| Formula | Space group | Functional | Result |
|---|---|---|---|
| Lu2TiO5 | Pnma | r2SCAN meta-GGA | unit-cell volume (Z = 4) 409.0 Å³ |
| SnMgGe2O6 | C2/c | r²SCAN+rVV10 | cell volume V 560.1 Å³; number of atoms in the cell 40; volume per atom 14.00 Å³ |
| Zr2Si | I4/mmm | GGA-PBEsol | unit-cell volume 226.8 Å³; number of atoms in the cell 12 |
| O3-VLiO2 | - | SCAN | unit-cell volume (hexagonal axes, 12 atoms) 105.5 Å³ |